Simulation summary

With r2SCAN+rVV10, we obtain for the (021) surface of Se5S (C2/c) a γ$_{surf}$ of 0.19 J m-2.